DFT results

- CsKSiO3 [P-1]: HSE06 theoretical lowest direct bandgap 5.75 eV, theoretical band gap with SOC 5.63 eV
- L21 PrCu2In: r2SCAN ωp 4.31 eV, vF,rms 6.53 ×10⁵ m/s, ρ0 × λ 17.9 ×10⁻¹⁶ Ω m²
- F-43m CdSe(110) on Fm-3m K2S(111), fit 4: r2SCAN+rVV10 work of separation (WoS) 0.332 J/m2, smallest cross-interface atomic separation 2.54 angstrom, interface dipole potential 2.13 eV
- L21 NbFe2Al, +2% (110) biaxial strain, out-of-plane dimension fixed: HSE06 theoretical band gap 1.0 eV
- tetragonal TlNaCdSnS4 [I-4, #82]: LDA (remark: doubtful: it relaxed to a cell whose proportions differ from the given one's by over 8%) electron band mass 0.46 m0
- monoclinic PrPO4 [P21/c, #14]: r2SCAN mean Bader effective charge QB of Pr 2.37 e, mean Bader effective charge QB of P 3.88 e, mean Bader effective charge QB of O -1.56 e
- tetragonal ThAgAsO [P4/nmm, #129]: r2SCAN+SOC energy separation of the spin-split valence bands 0.00 meV, valence-band linear Rashba/Dresselhaus spin-splitting coefficient 0.00 eV Å, conduction band spin-splitting energy 0.00 meV, conduction-band spin-splitting constant α 0.00 eV Å
- cubic ScMgNiGa [F-43m, #216]: r2SCAN absorptive part of the interband relative permittivity at 3 eV 13, absorptive part of the interband relative permittivity at 5 eV 6.9
- cubic BaLa3Pd [Pm-3m, #221]: LDA Voigt-Reuss-Hill Poisson ratio ν_VRH 0.428, longitudinal wave velocity of the polycrystalline aggregate 2.751 km/s, polycrystalline shear wave velocity 0.974 km/s, Debye characteristic temperature from elastic data 98.52 K
- orthorhombic ordered Ba0.5Sr1.5Si [Pmc21, #26], temperature: 600 K: r2SCAN lattice thermal conductivity 0.59 W/mK, isotopically pure κph 0.59 W/mK, lattice thermal conductivity at a crystallite size of 100 nm 0.53 W/mK, phonon thermal diffusivity Dph 0.50 mm²/s, CV 1.18 MJ/(m³ K), anharmonic linewidth/frequency (heat-capacity-weighted, %) 5.6
- hexagonal Sc3RhGa3Si2 [P-62m, #189]: r2SCAN principal EFG component Vzz at the Ga site -7.82 ×10²¹ V/m², asymmetry parameter η of the Ga EFG tensor 0.35, abs(CQ) for Ga 32.3 MHz, highest zero-field quadrupole resonance frequency of the Ga nuclei 16.5 MHz, principal EFG component Vzz at the Si site -3.03 ×10²¹ V/m², asymmetry parameter η of the Si EFG tensor 0.00
- cubic KBaTa2O6 [Fm-3m, #225], neutral native K interstitial, 30-atom simulation cell: SG4 density of electronic states g(E) within roughly 0.4 eV on either side of the Fermi level 0.183 states/eV per atom